PBEsol+DMFT at 600 K with U = 3 eV and J = 0.62 eV predicts that NbRuSr2O6 (space group I4/m) (u: 3.0, j: 0.62, double counting: following, bands: pbesol, kelvin: 600) has a minimum of the magnetic-ion character at the VBM and at the CBM (DMFT, 0 if gapless or if the gap is set by a wide band) of 0.00 %.

r2SCAN predicts that GaMoHf2 (space group P4/mmm) has an electric field gradient (EFG) Vzz at hafnium nuclei of 1.33 ×10²¹ V/m², a (Vxx − Vyy)/Vzz at the Hf site of 0.00, a magnitude of the Hf quadrupole coupling constant of 108 MHz, a highest Hf NQR frequency of 23.2 MHz, an electric field gradient (EFG) Vzz at molybdenum nuclei of 10.2 ×10²¹ V/m² and a (Vxx − Vyy)/Vzz at the Mo site of 0.00.